Computed values

- IrAgCu6 (P4/mmm, no. 123), Cd substituting for Ag, 1 in every 4 substituted: r2SCAN substitution energy E_sub -0.21 eV